Computed values

According to DFT-r2SCAN, orthorhombic Ag5CdLi2 (Pbam) has a cell volume (Z = 2) of 271.0 Å³.